Q: What does DFT-r2SCAN give for Ba₃MoO₆ [C2/m]?
A: The unit cell volume is 337.5 Å³, the number of formula units Z is 2 and the volume per atom is 16.87 Å³.